Computed values

Calculations on orthorhombic InGa6Sb7 (space group No. 44) with MACE-MPA-0 (machine-learned potential) yield a unit cell volume (Z = 2) of 858.5 Å³. With DFT (PBE), we obtain for Ba4Hf2ZrTiO12 (space group I4mm) a unit cell volume of 580.3 Å³ and a number of formula units Z of 2. Calculations on hexagonal ZnTe (space group No. 186) with DFT-LDA yield a unit cell volume of 109.4 Å³ and a number of atoms in the cell of 4. With rigid-ion Morse (force field), we obtain for rutile-type SiO2 a unit cell volume of 50.12 Å³ and a number of atoms in the cell of 6. Calculations on triclinic C9H10CoO9 (space group No. 2) with r²SCAN+U+rVV10 yield a unit cell volume of 530.7 Å³ and a number of formula units Z of 2. With r²SCAN+U, we obtain for orthorhombic KPuI4 (space group No. 36) a unit cell volume (24 atoms) of 1194 Å³. Calculations on orthorhombic La2AgAu3Si4 (space group No. 21) with r2SCAN meta-GGA yield a unit cell volume (Z = 2) of 392.0 Å³. Calculations on monoclinic ZrPdGe2Si2 (space group No. 5) with MACE-MPA-0 (machine-learned potential) yield a unit cell volume (12 atoms) of 201.2 Å³.